intermetallic TiW5 (Cmmm) / EAM (force field) / unit cell volume (Z = 2): 193.4 Å³ / volume per atom: 16.11 Å³
Rb3La2PuS6 (C2/m) / r²SCAN+rVV10 / unit cell volume: 713.3 Å³ / number of formula units Z: 2